Simulation summary

- ZrAgNi4 (space group F-43m): MACE-MPA-0 (machine-learned potential) cell volume (24 atoms) 325.5 Å³, volume per atom 13.56 Å³
- ordered Mg0.5Cd0.5MnO2 (space group Pm): DFT (PBEsol) unit-cell volume (8 atoms) 107.8 Å³, volume per atom 13.47 Å³
- Sc7In3 (space group Immm): DFT (r2SCAN) conventional cell volume 463.6 Å³, number of atoms in the cell 20
- Zr3TiV4Ge4 (space group I4mm): DFT (r2SCAN) unit cell volume 394.0 Å³, number of atoms in the cell 24
- MgRh5P (space group P4/mmm): DFT (PBEsol) unit cell volume 98.11 Å³, number of formula units Z 1, volume per atom 14.02 Å³
- Ni2TiGe (space group Fm-3m): DFT (r2SCAN) unit cell volume 197.9 Å³, number of formula units Z 4
- Bi2TeO6 (space group Ccce): MACE-MPA-0 (machine-learned potential) unit cell volume 537.9 Å³, number of formula units Z 4
- TiMo2 (space group I4/mmm): DFT (r2SCAN) unit cell volume (6 atoms) 94.14 Å³, volume per atom 15.69 Å³
- Ga2PSb (space group C2/m): MACE-MPA-0 (machine-learned potential) cell volume V 162.7 Å³, number of formula units Z 2
- InCuGa2O4 (space group P-6m2): MACE-MPA-0 (machine-learned potential) unit-cell volume (Z = 1) 99.38 Å³
- Mg3GeN3 (space group R-3): DFT (r2SCAN) unit cell volume (hexagonal axes) 557.3 Å³, number of atoms in the cell 42
- Nb3MoSe8 (space group Pm): r²SCAN+rVV10 cell volume (Z = 1) 262.4 Å³, volume per atom 21.87 Å³
- CdSiPBi (space group I212121): CAM-B3LYP unit cell volume (16 atoms) 428.0 Å³
- SrSnO2 (space group Pmmn): HSE06+D3 cell volume (Z = 2) 159.4 Å³
- IrTe3 (space group P-31m): r²SCAN+rVV10 cell volume V 219.4 Å³, number of formula units Z 2
- BiSbTe3 (space group R3m): PBE+D3(BJ) cell volume V (hexagonal axes, 15 atoms) 485.1 Å³, volume per atom 32.34 Å³
- rock-salt LaAs: SevenNet-0 (machine-learned potential) volume of the unit cell 236.0 Å³, number of atoms in the cell 8
- Y4GaInN6 (space group C2/m): PET-OMat-S (machine-learned potential) unit cell volume 330.5 Å³, number of formula units Z 2, volume per atom 13.77 Å³
- Ni2Ge (space group P-62m): DFT (PBEsol) unit cell volume 104.2 Å³, number of atoms in the cell 9, volume per atom 11.58 Å³
- Sc15HfO24 (space group R-3): DFT (r2SCAN) conventional cell volume (hexagonal axes) 1436 Å³, number of formula units Z 3
- LiF2H (space group R-3m): rSCAN cell volume (hexagonal axes) 97.66 Å³, number of atoms in the cell 12, volume per atom 8.138 Å³
- LaPd5Hg2 (space group I4/mmm): DFT (r2SCAN) unit cell volume 290.9 Å³, number of atoms in the cell 16
- PrMg2Rh (space group Cmcm): DFT (r2SCAN) cell volume 362.4 Å³, number of atoms in the cell 16
- CeTeF (space group P4/nmm): vdW-DF2 unit-cell volume (6 atoms) 150.9 Å³